DFT results

We ran HSE06+D3 on ordered InSe₁.₂₅S₀.₇₅ (Cm, No. 8) (ordered, space group Cm, 33% unlike pairs) and found that its calculated smallest direct gap is 1.019 eV and its energy relative to the Cm order with 44% unlike pairs is -0.761 meV/atom.

When MgTiIrCu (F-43m) is calculated with DFT-r2SCAN, the states at the Fermi level is 0.56 per eV per atom.

When TiPt₂Ga₂ (Pmmn, No. 59) is calculated with DFT-r2SCAN, the nearest neighbours (Ti–Pt) is 2.56 Å and the nearest neighbours (Pt–Ga) is 2.57 Å.

When substitutional phosphorus on the sulfur site (P_S) in wurtzite zinc sulfide (P6₃mc, No. 186) (in the growth environment that most promotes this defect) is calculated with r2SCAN with HSE06 band edges, the formation energy with Fermi level at valence band top (charge +3) is 1.72 eV, the formation energy with Fermi level at valence band top (charge +2) is 0.99 eV, the formation energy with Fermi level at valence band top (charge +1) is 1.09 eV, the formation energy with Fermi level at valence band top (charge 0) is 1.35 eV and the formation energy with Fermi level at valence band top (charge -1) is 2.30 eV.